First-principles data

We ran r2SCAN on GaZn3Cu (Cmcm, No. 63) and found that its N(EF) is 0.20 per eV per atom.
When BaAg3In3 (Pmmn) is calculated with r2SCAN, the N(EF) is 0.36 per eV per atom.
When La3CoBi (Pm) is calculated with r2SCAN+rVV10, the N(EF) is 0.60 per eV per atom.
When Au4La2Ca3 (P21/c, No. 14) is calculated with r2SCAN, the N(EF) is 0.71 per eV per atom.
We ran r2SCAN on RuCoBaAs2 (I-4m2, No. 119) and found that its N(EF) is 0.44 per eV per atom.
When Al3Ni2Mg (P4/mmm, No. 123) is calculated with r2SCAN, the N(EF) is 0.35 per eV per atom.
We ran r2SCAN on Heusler AlTaRu2 (Fm-3m, No. 225) and found that its N(EF) is 0.010 per eV per atom.
When VGeSi (P3212) is calculated with r2SCAN, the N(EF) is 0.44 per eV per atom.
When GaAgMgCa (F-43m, No. 216) is calculated with r2SCAN, the N(EF) is 0.47 per eV per atom.
When Mn5CuAl6 (Cmmm) is calculated with r2SCAN, the N(EF) is 0.38 per eV per atom.
When Li3YBi2 (P-3m1) is calculated with r2SCAN, the N(EF) is 0.016 per eV per atom.
We ran r2SCAN on Sn2Ni2La (P21/m, No. 11) and found that its N(EF) is 0.61 per eV per atom.
When GeTa2Te4 (P21/c) is calculated with r2SCAN+rVV10, the N(EF) is 0.029 per eV per atom.
We ran r2SCAN on Pd12MnCr3 (P4/mmm, No. 123) and found that its N(EF) is 1.26 per eV per atom.
We ran r2SCAN on Sn2In (C2/m, No. 12) and found that its N(EF) is 0.50 per eV per atom.
We ran r2SCAN on Ir2Ru (I4/mmm, No. 139) and found that its N(EF) is 0.81 per eV per atom.
When Al6Rh (Cmcm, No. 63) is calculated with r2SCAN, the N(EF) is 0.35 per eV per atom.
We ran r2SCAN+rVV10 on K2TlCdBr6 (P21/c) and found that its N(EF) is 0.38 per eV per atom.
When Zn2Au3Pd4 (C2/m, No. 12) is calculated with r2SCAN, the N(EF) is 0.27 per eV per atom.
When Ga2Pt2Hf (Pmmn, No. 59) is calculated with r2SCAN, the N(EF) is 0.42 per eV per atom.
When UYC2 (R-3m, No. 166) is calculated with r2SCAN, the N(EF) is 0.36 per eV per atom.
We ran r2SCAN on Sn6ScSr3 (R-3c, No. 167) and found that its N(EF) is 0.55 per eV per atom.
We ran r2SCAN on MgFe22B6 (Fm-3m) and found that its N(EF) is 0.61 per eV per atom.
We ran r2SCAN on CoLaBN (P4/nmm, No. 129) and found that its N(EF) is 0.19 per eV per atom.